Calculated properties

| Formula | Space group | Case | Functional | Result |
|---|---|---|---|---|
| HfPt$_2$S$_6$ | C2/m | - | r2SCAN+rVV10 | avg. NN distance at the Hf site (6 neighbors) 2.533 angstrom |
| CoNi$_2$AgAl$_4$ | P4/mmm | - | HISS+SOC | calculated bandgap 0.00 eV |
| C14 Laves phase TiFe$_2$ | P6$_3$/mmc | - | DFT-r2SCAN | ε$_2$^inter(0.5 eV) 58; ε$_2$^inter(0.75 eV) 59; ε$_2$^inter(1 eV) 33; ε$_2$^inter(1.25 eV) 35; ε$_2$^inter(1.5 eV) 38; ε$_2$^inter(2 eV) 33 |
| Ba$_2$ZnBiAs | P2$_1$/m | - | r2SCAN+rVV10 | pressure coefficient of the band gap dE_g/dP -57.5 meV/GPa; calculated band gap volume deformation potential 1.67 eV; calculated volume deformation potential of the minimum direct band gap 1.67 eV; bulk modulus under hydrostatic loading 29.0 GPa |
| Zr2Co2Al | Immm | - | DFT-r2SCAN | bulk modulus 140 GPa |
| Mg$_4$PdAgAu$_2$ | R-3m | - | DFT-r2SCAN | CIE L* 89; colour parameter a* -2; colour coordinate b* -2; CIELAB chroma C* 3 |
| TiSnF$_6$ | C2/c | hole transport | HSE06 + SOC | thermoelectric power (TEP) at 300 K with doping of 1e+18 per cubic centimetre 629 uV/K; thermoelectric power (TEP) at 300 K with doping of 1e+19 per cubic centimetre 432 uV/K; thermoelectric power (TEP) at 300 K with doping of 1e+20 per cubic centimetre 243 uV/K; thermoelectric power (TEP) at 300 K with doping of 1e+21 per cubic centimetre 89 uV/K |
| GaAlVF$_6$ | P312 | temp. 300 K | r2SCAN+U | v$_{median}$ of heat carriers along the axis of largest κ 1.5 km s⁻¹; median lifetime of heat-carrying phonons along the direction of highest thermal conductivity 1.2 ps |